Computed values

Q: What does PBE give for ordered In0.5Ga0.5Sb in Cm, monoclinic?
A: The cell volume V (8 atoms) is 208.6 Å³.

Task: estimate the r2SCAN result for LiGeSiN3 in Cc.
Answer: conventional cell volume 248.4 Å³ and number of formula units Z 4

Task: estimate the EAM (force field) result for CoPd3Ni2 in C2/m, monoclinic.
Answer: unit-cell volume (Z = 2) 158.4 Å³

Q: What does PBEsol give for fluorite-type PtIn2?
A: The cell volume V (12 atoms) is 259.1 Å³.

Q: What does r2SCAN give for Ti6IrSb in Pm-3?
A: The unit cell volume (Z = 1) is 132.4 Å³.

Task: estimate the r²SCAN+U+rVV10 result for orthorhombic perovskite calcium manganite.
Answer: cell volume 204.6 Å³ and number of atoms in the cell 20

Task: estimate the r2SCAN result for Ti6CN5 in P-3m1.
Answer: volume of the conventional unit cell 115.0 Å³ and number of formula units Z 1

Q: What does PBE give for CsB2C6 in Amm2, orthorhombic?
A: The conventional cell volume is 284.0 Å³, the number of atoms in the cell is 18 and the volume per atom is 15.78 Å³.

Task: estimate the HSE06 result for Na4In3RhSe8 in R-3m, rhombohedral.
Answer: unit cell volume (hexagonal axes) 1113 Å³ and number of atoms in the cell 48

Task: estimate the LDA result for NaLi5 in P-62m, hexagonal.
Answer: unit cell volume (6 atoms) 129.3 Å³

Task: estimate the r²SCAN+rVV10 result for La4ScTe5 in R-3m, rhombohedral.
Answer: volume of the unit cell (hexagonal axes) 956.4 Å³ and number of formula units Z 3

Q: What does PBEsol give for CdS (cadmium sulfide) in P6_3mc, hexagonal?
A: The unit cell volume (12 atoms) is 297.8 Å³.

Task: estimate the PBEsol result for BaSrPb2O6 in P4mm, tetragonal.
Answer: volume of the unit cell 155.4 Å³, number of formula units Z 1 and volume per atom 15.54 Å³

Task: estimate the PBEsol result for Mg3Pd2Ag3 in P-62m, hexagonal.
Answer: conventional cell volume (Z = 1) 134.3 Å³

Task: estimate the r²SCAN+rVV10 result for AlPS4 (aluminum thiophosphate) in P-42c, tetragonal.
Answer: unit-cell volume (Z = 2) 289.1 Å³

Q: What does r²SCAN+rVV10 give for C19H15NO5 in P-1, triclinic?
A: The cell volume (Z = 2) is 751.2 Å³ and the volume per atom is 9.390 Å³.